We ran r2SCAN meta-GGA on Sc₃Ir₂Sn₃ in P6̄2m, no. 189 and found that its reflectance (λ = 450 nm) is 49 %, its reflectance (λ = 550 nm) is 50 %, its reflectance (λ = 633 nm) is 55 % and its reflectance (λ = 650 nm) is 56 %.
We ran r2SCAN meta-GGA on Sc4MgAg5 in P4/mmm and found that its reflectance (λ = 450 nm) is 44 %, its reflectance (λ = 550 nm) is 43 %, its reflectance (λ = 633 nm) is 48 % and its reflectance (λ = 650 nm) is 51 %.
We ran r2SCAN meta-GGA on MgScZrS₄ in Imma, no. 74 and found that its reflectance (λ = 450 nm) is 23 %, its reflectance (λ = 550 nm) is 16 %, its reflectance (λ = 633 nm) is 13 % and its reflectance (λ = 650 nm) is 12 %.
When CaRhPdAs₂ in I4̄m2, no. 119 is calculated with r2SCAN meta-GGA, the reflectance (λ = 450 nm) is 39 %, the reflectance (λ = 550 nm) is 44 %, the reflectance (λ = 633 nm) is 50 % and the reflectance (λ = 650 nm) is 51 %.
When MoIr in P4/mmm, no. 123 is calculated with r2SCAN meta-GGA, the reflectance (λ = 450 nm) is 63 %, the reflectance (λ = 550 nm) is 62 %, the reflectance (λ = 633 nm) is 62 % and the reflectance (λ = 650 nm) is 62 %.
We ran r2SCAN meta-GGA on HfTi₂Se in Cmcm, no. 63 and found that its reflectance (λ = 450 nm) is 48 %, its reflectance (λ = 550 nm) is 51 %, its reflectance (λ = 633 nm) is 53 % and its reflectance (λ = 650 nm) is 53 %.
When Mg₂Ni₄Ga₃ in Cmce, no. 64 is calculated with r2SCAN meta-GGA, the reflectance (λ = 450 nm) is 49 %, the reflectance (λ = 550 nm) is 56 %, the reflectance (λ = 633 nm) is 62 % and the reflectance (λ = 650 nm) is 63 %.
When SrPt₂AlSn in P4/nmm, no. 129 is calculated with r2SCAN meta-GGA, the reflectance (λ = 450 nm) is 45 %, the reflectance (λ = 550 nm) is 55 %, the reflectance (λ = 633 nm) is 65 % and the reflectance (λ = 650 nm) is 67 %.
We ran r2SCAN meta-GGA on YInSn in Cmcm, no. 63 and found that its reflectance (λ = 450 nm) is 56 %, its reflectance (λ = 550 nm) is 57 %, its reflectance (λ = 633 nm) is 59 % and its reflectance (λ = 650 nm) is 60 %.
We ran r2SCAN meta-GGA on YRhSi₃ in I4mm, no. 107 and found that its reflectance (λ = 450 nm) is 55 %, its reflectance (λ = 550 nm) is 54 %, its reflectance (λ = 633 nm) is 56 % and its reflectance (λ = 650 nm) is 56 %.
We ran r2SCAN meta-GGA on Ca2Co5C4 in Fmmm and found that its reflectance (λ = 450 nm) is 47 %, its reflectance (λ = 550 nm) is 48 %, its reflectance (λ = 633 nm) is 48 % and its reflectance (λ = 650 nm) is 48 %.
We ran r2SCAN meta-GGA on Ca₂Zn₁₂Ga₅ in R3̄m, no. 166 and found that its reflectance (λ = 450 nm) is 76 %, its reflectance (λ = 550 nm) is 74 %, its reflectance (λ = 633 nm) is 74 % and its reflectance (λ = 650 nm) is 73 %.
When HoIrSi₃ in I4mm, no. 107 is calculated with r2SCAN meta-GGA, the reflectance (λ = 450 nm) is 54 %, the reflectance (λ = 550 nm) is 53 %, the reflectance (λ = 633 nm) is 56 % and the reflectance (λ = 650 nm) is 56 %.
When La₆YTe₈ in Fm3̄m, no. 225 is calculated with r²SCAN+rVV10, the reflectance (λ = 450 nm) is 26 %, the reflectance (λ = 550 nm) is 13 %, the reflectance (λ = 633 nm) is 16 % and the reflectance (λ = 650 nm) is 16 %.
When Sc6NiZn5 in Cmmm is calculated with r2SCAN meta-GGA, the reflectance (λ = 450 nm) is 45 %, the reflectance (λ = 550 nm) is 45 %, the reflectance (λ = 633 nm) is 46 % and the reflectance (λ = 650 nm) is 46 %.
When SrPt₂Bi₄ in P4₂/mnm, no. 136 is calculated with r²SCAN+rVV10, the reflectance (λ = 450 nm) is 51 %, the reflectance (λ = 550 nm) is 56 %, the reflectance (λ = 633 nm) is 60 % and the reflectance (λ = 650 nm) is 60 %.
When Ir₃Au₂In₈ in Cmmm, no. 65 is calculated with r2SCAN meta-GGA, the reflectance (λ = 450 nm) is 48 %, the reflectance (λ = 550 nm) is 50 %, the reflectance (λ = 633 nm) is 54 % and the reflectance (λ = 650 nm) is 55 %.
When Ni5Sb in Cmmm is calculated with r2SCAN meta-GGA, the reflectance (λ = 450 nm) is 56 %, the reflectance (λ = 550 nm) is 63 %, the reflectance (λ = 633 nm) is 65 % and the reflectance (λ = 650 nm) is 65 %.
We ran r2SCAN meta-GGA on Hf₃Pd₂Zn₃ in P6̄2m, no. 189 and found that its reflectance (λ = 450 nm) is 53 %, its reflectance (λ = 550 nm) is 54 %, its reflectance (λ = 633 nm) is 62 % and its reflectance (λ = 650 nm) is 62 %.
We ran r2SCAN meta-GGA on La2YPt2AgIn3 in Amm2 and found that its reflectance (λ = 450 nm) is 48 %, its reflectance (λ = 550 nm) is 51 %, its reflectance (λ = 633 nm) is 56 % and its reflectance (λ = 650 nm) is 59 %.
We ran r2SCAN meta-GGA on TiNb₃ in P4/mmm, no. 123 and found that its reflectance (λ = 450 nm) is 53 %, its reflectance (λ = 550 nm) is 51 %, its reflectance (λ = 633 nm) is 56 % and its reflectance (λ = 650 nm) is 58 %.
When PtAg₄Zn₅ in P4/mmm, no. 123 is calculated with r2SCAN meta-GGA, the reflectance (λ = 450 nm) is 59 %, the reflectance (λ = 550 nm) is 66 %, the reflectance (λ = 633 nm) is 74 % and the reflectance (λ = 650 nm) is 76 %.
We ran r2SCAN meta-GGA on BaLaNi₄Si₂ in P6̄m2, no. 187 and found that its reflectance (λ = 450 nm) is 45 %, its reflectance (λ = 550 nm) is 51 %, its reflectance (λ = 633 nm) is 53 % and its reflectance (λ = 650 nm) is 53 %.
When HoZnSn2 in P4/nmm is calculated with r2SCAN meta-GGA, the reflectance (λ = 450 nm) is 60 %, the reflectance (λ = 550 nm) is 56 %, the reflectance (λ = 633 nm) is 54 % and the reflectance (λ = 650 nm) is 54 %.